Simulation summary

tetragonal RuAlAs in P4/nmm was studied in PBEsol+DMFT, where its electronic heat capacity coefficient γ equals 1.830 mJ/(mol K²).

tetragonal Ag5V2 in I4/mmm was studied in PBEsol+DMFT, where its electronic heat capacity coefficient γ equals 19.698 mJ/(mol K²).

Within PBEsol+DMFT, tetragonal Co2YSiP in I4mm is found to have an electronic heat capacity coefficient γ of 16.520 mJ/(mol K²).

TaMoIr10 in C2/m was studied in PBEsol+DMFT, where its electronic heat capacity coefficient γ equals 17.76 mJ/(mol K²).

orthorhombic WRuO5 in Amm2 was studied in PBEsol+DMFT, where its electronic heat capacity coefficient γ equals 5.719 mJ/(mol K²).

Within PBEsol+DMFT, tistarite (Ti2O3) is found to have an electronic heat capacity coefficient γ of 7.000 mJ/(mol K²).

cubic Ni2Sc in Fd-3m was studied in PBEsol+DMFT, where its electronic heat capacity coefficient γ equals 5.013 mJ/(mol K²).

CaRu2SiGe in I4mm was studied in PBEsol+DMFT, where its electronic heat capacity coefficient γ equals 4.335 mJ/(mol K²).